Calculated properties

When Y₂Pt₃Cu (P6₃/mmc) is calculated with r2SCAN, the unit-cell volume (Z = 2) is 216.8 Å³ and the volume per atom is 18.07 Å³.
We ran r2SCAN on monoclinic LaVO₄ and found that its cell volume is 334.3 Å³ and its number of atoms in the cell is 24.